formula, space group, method, volume of the conventional unit cell [Å³], number of formula units Z, volume per atom [Å³]
YNbSe4, I41/a, PBEsol, 609.6, 4, 25.40